Mg2BO3F (Pnma), Mg-site Li (LiMg), Wyckoff site 4c, atomic coordinates 0.13, 0.25, 0.57
functional: hybrid DFT (HSE06)
remark: further charges may be stable
transition level above valence band (0/-1): 0.90 eV
transition level below conduction band (0/-1): 5.64 eV

Hf2Te3 (R-3)
functional: r2SCAN+rVV10
energy of formation: -0.9 eV/atom

HoSmRb2Se4 (P2/m)
functional: r2SCAN+rVV10
hole mass (along a): 0.51 m_e
hole mass (along b): 0.51 m_e
hole mass (normal to the ab plane): 3.3 m_e

SrBa2F6 (Immm), electrons
functional: r2SCAN with spin–orbit coupling
Seebeck coefficient at 300 K (doping 1e+18 per cm³): -409 μV/K
Seebeck coefficient at 300 K (doping 1e+19 per cm³): -218 μV/K
Seebeck coefficient at 300 K (doping 1e+20 per cm³): -71 μV/K
Seebeck coefficient at 300 K (doping 1e+21 per cm³): -33 μV/K

In2ScYN4 (P4mm), under biaxial strain of +1% in the (001) plane
functional: SevenNet-l3i5+D3(BJ) (machine-learned potential)
remark: without LO-TO splitting
top optical phonon: 608 cm-1

NiCoB (Fdd2), Co-site Ga (GaCo), 1/8 substitution
functional: hybrid DFT (HSE06)
density of states within about 0.4 eV of the Fermi level: 0.368 states/eV per atom

ordered ZnSn0.5Si0.5P2 (I-4)
functional: DFT (r2SCAN)
energy above hull: 9 meV/atom
cohesive energy: 3.38 eV/atom
density: 4.03 g/cm³
formation energy with spin-orbit coupling: -0.330 eV/atom

zinc blende gallium nitride
functional: DFT (r2SCAN)
lattice thermal conductivity in its best direction at 300 K by the Boltzmann equation in r2SCAN: 224.11 W/(m K)

marcasite iron(II) disulfide (Pnnm), electrons
functional: r2SCAN with spin–orbit coupling
remark: The undoped crystal's own electrons and holes change the coefficient by 10 μV/K or more up to 10¹⁸ per cm³ at 900 K, and the second set's often at heavier doping and lower temperature too. Those values hang on the gap, and on giving electrons and holes the same relaxation time. r2SCAN usually makes a gap too narrow. HSE06 gives these bands a gap of 2.23 eV
highest power factor over relaxation time (300 K): 55 ×10¹⁰ W/(m K² s)
highest power factor over relaxation time (600 K): 110 ×10¹⁰ W/(m K² s)
highest power factor over relaxation time (900 K): 140 ×10¹⁰ W/(m K² s)

CeLa3Na4S8 (R-3m)
functional: r2SCAN+rVV10
electron mass (in the ab plane): 1.2 m_e
electron mass (along c): 0.97 m_e

GdH3 (gadolinium trihydride) (P6_3/mmc), (10-11)-oriented surface, top layer Gd, then 2 H
functional: DFT (r2SCAN)
surface energy: 1.0 J/m2

Pd2AgO4 (C2/m)
functional: DFT (r2SCAN)
mean Bader basin volume (Ag): 20.1 Å³
mean Bader basin volume (Pd): 12.1 Å³
mean Bader basin volume (O): 12.2 Å³

CdAl4Sb4S (R3m)
functional: hybrid DFT (HSE06)
calculated band gap: 1.4 eV

SnPdZr (P6_3/mmc), neutral antisite Pd on the Sn sublattice (PdSn), 36-atom supercell
functional: HSE03
density of states within about 0.4 eV of the Fermi level: 0.446 states/eV per atom

AlZnCo2 (P4/mmm)
functional: DFT (r2SCAN)
states at the Fermi level per eV per atom of its element (Co 3d): 0.93
states at the Fermi level per eV per atom of its element (Zn 3d): 0.042
states at the Fermi level per eV per atom of its element (Al 3p): 0.11

C16H12Cl2CoN8 (P-1)
functional: r2SCAN+rVV10
elastic constant (C44): 2.0 GPa
elastic constant (C55): 9.3 GPa
elastic constant (C66): 7.2 GPa
elastic constant (C14): 1.2 GPa
elastic constant (C15): 1.2 GPa
elastic constant (C16): -0.4 GPa